First-principles data

formula & symmetry & system & theory & a* value & CIELAB b* & C* & solar absorptance of a flat surface [%] & visible light transmittance of a film 10 nm thick [%] & hyperbolic bandwidth [eV] \\
\hline
Li₇MgCu₄Ge₄ & P4̄3m & wavelength: 633, thickness: 10 & GGA-PBEsol & -5 & -32 & 32 & 37 & 75 & 0.00 \\